First-principles data

| compound | space group | system | theory | largest O 1s core-level shift between sites in HSE06 [eV] |
|---|---|---|---|---|
| Ba₈Al₁₆O₃₁ | No. 149 | element: O | HSE06, with a core hole | 0.42 |